We ran r2SCAN with spin–orbit coupling on holes in NaLi2BP2O8 (P-1) and found that its thermopower at room temperature for a doping level of 1e+18 cm⁻³ is 678 uV/K, its thermopower at room temperature for a doping level of 1e+19 cm⁻³ is 480 uV/K, its thermopower at room temperature for a doping level of 1e+20 cm⁻³ is 284 uV/K and its thermopower at room temperature for a doping level of 1e+21 cm⁻³ is 112 uV/K.

When electrons in Na2MgGeO4 (Pc) is calculated with HSE06 with spin–orbit coupling, the thermopower at room temperature for a doping level of 1e+18 cm⁻³ is -380 uV/K, the thermopower at room temperature for a doping level of 1e+19 cm⁻³ is -192 uV/K and the thermopower at room temperature for a doping level of 1e+20 cm⁻³ is -58 uV/K.

When free holes in hexagonal Sr₇H₁₂Cl₂ (P6̄, hexagonal) is calculated with HSE06 with spin–orbit coupling, the thermopower at room temperature for a doping level of 1e+18 cm⁻³ is 723 uV/K, the thermopower at room temperature for a doping level of 1e+19 cm⁻³ is 525 uV/K, the thermopower at room temperature for a doping level of 1e+20 cm⁻³ is 328 uV/K and the thermopower at room temperature for a doping level of 1e+21 cm⁻³ is 138 uV/K.

We ran HSE06 with spin–orbit coupling on free holes in trigonal HgAsP (P3m1, trigonal) and found that its thermopower at room temperature for a doping level of 1e+18 cm⁻³ is 550 uV/K, its thermopower at room temperature for a doping level of 1e+19 cm⁻³ is 352 uV/K, its thermopower at room temperature for a doping level of 1e+20 cm⁻³ is 159 uV/K and its thermopower at room temperature for a doping level of 1e+21 cm⁻³ is 48 uV/K.

We ran r2SCAN with spin–orbit coupling on free holes in half-Heusler TaFeSb (F4̄3m, cubic) (remark: The undoped crystal's own electrons and holes change the coefficient by 10 μV/K or more up to 10¹⁸ per cm³ at 900 K, and the second set's often at heavier doping and lower temperature too. Those values hang on the gap, and on giving electrons and holes the same relaxation time. HSE06 gives these bands a gap of 1.57 eV) and found that its thermopower at room temperature for a doping level of 1e+18 cm⁻³ is 641 uV/K, its thermopower at room temperature for a doping level of 1e+19 cm⁻³ is 444 uV/K, its thermopower at room temperature for a doping level of 1e+20 cm⁻³ is 255 uV/K and its thermopower at room temperature for a doping level of 1e+21 cm⁻³ is 108 uV/K.

When free holes in monoclinic Zn₂Sn₃O₈ (C2/m, monoclinic) is calculated with HSE06 with spin–orbit coupling, the thermopower at room temperature for a doping level of 1e+18 cm⁻³ is 737 uV/K, the thermopower at room temperature for a doping level of 1e+19 cm⁻³ is 538 uV/K, the thermopower at room temperature for a doping level of 1e+20 cm⁻³ is 342 uV/K and the thermopower at room temperature for a doping level of 1e+21 cm⁻³ is 160 uV/K.

We ran r2SCAN with spin–orbit coupling on free holes in monoclinic Zn₃Mo₂O₉ (P2₁/m, monoclinic) and found that its thermopower at room temperature for a doping level of 1e+18 cm⁻³ is 634 uV/K, its thermopower at room temperature for a doping level of 1e+19 cm⁻³ is 436 uV/K, its thermopower at room temperature for a doping level of 1e+20 cm⁻³ is 242 uV/K and its thermopower at room temperature for a doping level of 1e+21 cm⁻³ is 72 uV/K.

We ran HSE06 with spin–orbit coupling on free holes in orthorhombic RbCdAuS₂ (Pcca, orthorhombic) and found that its thermopower at room temperature for a doping level of 1e+18 cm⁻³ is 493 uV/K, its thermopower at room temperature for a doping level of 1e+19 cm⁻³ is 298 uV/K, its thermopower at room temperature for a doping level of 1e+20 cm⁻³ is 125 uV/K and its thermopower at room temperature for a doping level of 1e+21 cm⁻³ is 41 uV/K.

We ran r2SCAN with spin–orbit coupling on n-type conduction in orthorhombic La₃GaO₆ (Cmc2₁, orthorhombic) and found that its thermopower at room temperature for a doping level of 1e+18 cm⁻³ is -440 uV/K, its thermopower at room temperature for a doping level of 1e+19 cm⁻³ is -247 uV/K, its thermopower at room temperature for a doping level of 1e+20 cm⁻³ is -90 uV/K and its thermopower at room temperature for a doping level of 1e+21 cm⁻³ is -22 uV/K.

We ran r2SCAN with spin–orbit coupling on electrons in Te4O9 (R-3) and found that its thermopower at room temperature for a doping level of 1e+18 cm⁻³ is -516 uV/K, its thermopower at room temperature for a doping level of 1e+19 cm⁻³ is -320 uV/K, its thermopower at room temperature for a doping level of 1e+20 cm⁻³ is -141 uV/K and its thermopower at room temperature for a doping level of 1e+21 cm⁻³ is -37 uV/K.

When free holes in rhombohedral Ba₃SrZn₂W₂O₁₂ (R3m, rhombohedral) is calculated with r2SCAN with spin–orbit coupling, the thermopower at room temperature for a doping level of 1e+18 cm⁻³ is 704 uV/K, the thermopower at room temperature for a doping level of 1e+19 cm⁻³ is 506 uV/K, the thermopower at room temperature for a doping level of 1e+20 cm⁻³ is 314 uV/K and the thermopower at room temperature for a doping level of 1e+21 cm⁻³ is 138 uV/K.

When n-type conduction in monoclinic ZnBe₂Se₃ (Cc, monoclinic) is calculated with HSE06 with spin–orbit coupling, the thermopower at room temperature for a doping level of 1e+18 cm⁻³ is -402 uV/K, the thermopower at room temperature for a doping level of 1e+19 cm⁻³ is -220 uV/K, the thermopower at room temperature for a doping level of 1e+20 cm⁻³ is -103 uV/K and the thermopower at room temperature for a doping level of 1e+21 cm⁻³ is -27 uV/K.